r2SCAN predicts that trigonal Ti5Co7 (P-3m1) has a Co–Co nearest-neighbor distance of 2.34 Å and a nearest-neighbour Ti–Co distance of 2.41 Å.